- Ac$_{2}$RuPd (space group Fm$\bar{3}$m): r2SCAN unit cell volume (16 atoms) 416.0 Å³